WMoO$_6$ (#74) by DFT-LDA → unit cell volume 433.2 Å³, number of formula units Z 4, volume per atom 13.54 Å³
SnPb$_3$SSe$_2$Te (#25) by DFT (PBEsol) → unit cell volume 227.6 Å³, number of formula units Z 1
BaCu$_2$As$_2$ (#139) by r2SCAN meta-GGA → unit cell volume 208.1 Å³, number of formula units Z 2, volume per atom 20.81 Å³
NaIn$_3$Bi (#99) by r2SCAN+rVV10 → unit cell volume (40 atoms) 1063 Å³, volume per atom 26.58 Å³
CsTi2As2H (P4/mmm) by r2SCAN+rVV10 → cell volume V (Z = 1) 130.9 Å³, volume per atom 21.81 Å³
MoSTe (#160) by rVV10 → unit cell volume (hexagonal axes, 9 atoms) 197.6 Å³
ordered Hf$_{0.5}$Zr$_{0.5}$O$_2$ (#7) by SevenNet-l3i5 (machine-learned potential) → cell volume 138.6 Å³, number of atoms in the cell 12, volume per atom 11.55 Å³
rock-salt SrO by r2SCANh → unit cell volume (8 atoms) 136.6 Å³
CaGeIn$_4$S$_8$ (#160) by DFT (PBEsol) → unit-cell volume (hexagonal axes, Z = 3) 993.2 Å³
C$_8$H$_8$Cl$_2$N$_4$Zn (#68) by r2SCAN+rVV10 → conventional cell volume 1063 Å³, number of atoms in the cell 92
TaSi$_4$C$_2$Ge$_3$ (#160) by GFN1-xTB (tight binding) → cell volume V (hexagonal axes, 30 atoms) 469.8 Å³
BaSi$_2$ (#212) by DFT-LDA → conventional cell volume (Z = 4) 288.6 Å³, volume per atom 24.05 Å³
Hf$_2$TeO$_6$ (#14) by r2SCAN+rVV10 → volume of the unit cell 437.8 Å³, number of atoms in the cell 36
TiMo2 (Cmcm) by SevenNet-0 (machine-learned potential) → conventional cell volume (Z = 4) 190.7 Å³
GaN by rMS-RPBEl → unit cell volume (Z = 2) 46.25 Å³
Pb$_2$ZrSnO$_6$ (#123) by DFT (PBE) → unit-cell volume 143.7 Å³, number of atoms in the cell 10
CrPt$_3$As$_2$ (#72) by r2SCAN meta-GGA (remark: not the ground state) → unit cell volume 388.5 Å³, number of atoms in the cell 24
Ti2NiP2 (Pnma) by r2SCAN meta-GGA → cell volume 274.6 Å³, number of atoms in the cell 20, volume per atom 13.73 Å³
NbSe$_7$F$_{48}$ (#148) by r2SCAN meta-GGA → cell volume (hexagonal axes, 168 atoms) 2419 Å³
CsNa$_2$P (#160) by DFT (PBEsol) → unit-cell volume (hexagonal axes) 406.8 Å³, number of atoms in the cell 12
Cu$_2$CdGeSe$_4$ (#7) by r2SCAN meta-GGA → unit cell volume 370.4 Å³, number of formula units Z 2
chalcopyrite CdGeAs$_2$ by r2SCAN+D4 → cell volume V (Z = 4) 399.5 Å³
MgPt12B4 (Im-3) by r2SCAN meta-GGA → volume of the unit cell 478.7 Å³, number of formula units Z 2
Cs2SrSnO4 (I-4) by r2SCAN meta-GGA → unit-cell volume (16 atoms) 376.3 Å³